- Li2HgSnS2Te2 (space group Fmm2): PET-OMAD-S+D3(BJ) (machine-learned potential) unit-cell volume 809.4 Å³, number of atoms in the cell 32